Simulation summary

DFT (PBEsol) predicts that MgCd2ZnTe4 (space group Amm2) has a heat of formation of -0.49 eV per atom.

r2SCAN+rVV10 predicts that C₇H₇ClO₂S (space group P2₁/c) has a size of the Cl NMR quadrupolar coupling C_Q of 68.8 MHz and a max. NQR freq. (Cl) of 34.4 MHz.

r2SCAN meta-GGA predicts that V₃CAs (space group Cmcm) has a bulk modulus B of 201 GPa.

r2SCAN meta-GGA predicts that Y8C3Te2 (space group C2/m) has a N(E_F) including spin-orbit coupling of 0.57 per eV per atom.

r2SCAN+U predicts that K₃CaNi₂F₉ (space group P-3m1) has a size of the Ni NMR quadrupolar coupling C_Q of 0.177 MHz and a max. NQR freq. (Ni) of 0.089 MHz.

r2SCAN with spin–orbit coupling gives free carriers (electrons) in KZn₄Sb₃O₁₂ (space group R3) a S at carrier concentration 1e+18 cm⁻³ and T = 300 K of -334 μV/K, a S at carrier concentration 1e+19 cm⁻³ and T = 300 K of -152 μV/K and a S at carrier concentration 1e+20 cm⁻³ and T = 300 K of -42 μV/K.

MS1 predicts that Zr2VS4Te2 (space group Cm) has a net magnetization of 0.16 μ_B/atom.

r2SCAN+U predicts that Ba₃CoRu₂O₉ (space group Cmcm) has an electric field gradient V_zz at Co of 8.32 ×10²¹ V/m², a η of the EFG at Co of 0.92, a size of the Co NMR quadrupolar coupling C_Q of 84.5 MHz, a max. NQR freq. (Co) of 16.5 MHz, an electric field gradient V_zz at Ru of -0.91 ×10²¹ V/m² and a η of the EFG at Ru of 0.31.

r2SCAN+U gives KTi₂F₇ (space group P2/m) an effective mass of electrons of 5.20 m_0.

r2SCAN meta-GGA gives antiperovskite La₃AlN (space group Pm-3m) a density of 5.729 g/cm³, a ⟨d_NN⟩ of 2.761 angstrom, a lattice parameter a of 5.100 angstrom and a ⟨d⟩ from the N site to its 6 NNs of 2.550 angstrom. As measured, La3AlN (Pm-3m) has a = 5.07 Å (cubic, nitrogen-deficient).

r2SCAN+rVV10 gives C₁₆H₁₇CuNO₄S (space group P-1) a distance between the nearest hydrogen and carbon atoms of 1.08 angstrom, a distance between the nearest carbon and oxygen atoms of 1.26 angstrom, a distance between the nearest nitrogen and carbon atoms of 1.34 angstrom, a smallest carbon–carbon separation d_min of 1.39 angstrom, a distance between the nearest carbon and sulfur atoms of 1.76 angstrom and a distance between the nearest copper and oxygen atoms of 1.97 angstrom.

r2SCAN meta-GGA predicts that RbSrRu₂O₈ (space group C2/m) has a size of the Sr NMR quadrupolar coupling C_Q of 59.0 MHz, a max. NQR freq. (Sr) of 9.83 MHz, an electric field gradient V_zz at Ru of -2.90 ×10²¹ V/m², a η of the EFG at Ru of 0.01, a size of the Ru NMR quadrupolar coupling C_Q of 32.2 MHz and a max. NQR freq. (Ru) of 9.66 MHz.

WC gives Fe3Ir (space group P4/mmm) (+3.6% biaxial strain in the (001) plane, other dimensions held) a density of states N(E) averaged over approximately E_F ± 0.2 eV of 0.702 states/eV per atom, a spin polarization P close to the Fermi level of -13.38 % and a largest atomic spin magnetic moment of 2.791 Bohr magnetons.

r2SCAN+rVV10 predicts that LiCeTe₂ (space group R-3m) has a ΔE_hull of 15 meV atom⁻¹, a cohesive energy of the solid of 4.26 eV per atom, a density of 5.43 g/cm³ and a formation energy per atom including spin-orbit coupling of -1.506 eV per atom.

DFT (PBEsol) predicts that BaCa₂Si₆ (space group R-3) has a polycrystalline longitudinal sound velocity of 5.887 km s⁻¹, an isotropic aggregate V_S of 3.382 km s⁻¹ and a Debye temperature from elastic constants of 397.5 K.

r2SCAN+U predicts that Mg₁₄NiVO₁₆ (space group P4/mmm) has a ΔE_hull of 32 meV atom⁻¹ and a density of 3.92 g/cm³.